## ordered Hf0.5Zr0.5N in P4/mmm
DFT (r2SCAN) results
Allen-Dynes logarithmic average frequency ωln calculated with the r2SCAN functional: 26.0 meV
intrinsic London penetration depth calculated with r²SCAN: 30 nm
r2SCAN superconducting coherence length in the clean limit: 59 nm
superconducting gap variation over the Fermi surface (r2SCAN): 47 %
electron–phonon coupling constant times mean square phonon energy in r2SCAN: 1200 meV²
depairing critical current density in the clean limit: 193 MA/cm²

## Ba2In7Ge in P-4m2
DFT (r2SCAN) results
Allen-Dynes logarithmic average frequency ωln calculated with the r2SCAN functional: 6.1 meV
intrinsic London penetration depth calculated with r²SCAN: 59 nm
r2SCAN superconducting coherence length in the clean limit: 4181 nm
electron–phonon coupling constant times mean square phonon energy in r2SCAN: 39 meV²